When a N atom occupying an O lattice site in LiPrO$_2$ (P2$_1$/c, No. 14) (site 4e at 0.41 0.24 0.98) is calculated with r2SCAN with HSE06 band edges, the zero phonon line (electron capture at charge 0) is 2.94 eV, the relaxation energy (electron capture at charge 0) is 0.97 eV, the mean phonon energy (electron capture at charge 0) is 48 meV, the lower bound on the Huang Rhys factor (electron capture at charge 0) is 20.1, the classical barrier to nonradiative capture (electron capture at charge 0) is 1.01 eV and the emission peak if radiative (electron capture at charge 0) is 1.97 eV.

We ran r2SCAN on BaMnRhO6 (P312) and found that its mean phonon frequency is 356 cm-1, its Debye temperature of the mean phonon frequency is 683 K, its widest phonon gap is 63 cm-1, its zero point energy is 66.2 meV/atom and its isochoric specific heat at 298 K is 0.437 J/(g K).

We ran r2SCAN + spin-orbit coupling on holes in C2H4N8O2Rb2 (P21/c) (remark: The holes are so heavy that they may hop rather than move in bands, which the calculation assumes) and found that its Seebeck coefficient at 900 K (doping 1e+18 per cm³) is 770 μV/K, its Seebeck coefficient at 900 K (doping 1e+19 per cm³) is 572 μV/K, its Seebeck coefficient at 900 K (doping 1e+20 per cm³) is 373 μV/K and its Seebeck coefficient at 900 K (doping 1e+21 per cm³) is 166 μV/K.

We ran DD-RSH-CAM on a Mg atom occupying an Y lattice site in C-type yttrium oxide (site 24d at 0.28 0 0.25) (remark: further charges may be stable) and found that its transition level above valence band (+2/+1) is 1.88 eV, its transition level below conduction band (+2/+1) is 5.18 eV, its transition level above valence band (+1/0) is 2.20 eV, its transition level below conduction band (+1/0) is 4.85 eV, its transition level above valence band (0/-1) is 2.32 eV and its transition level below conduction band (0/-1) is 4.74 eV.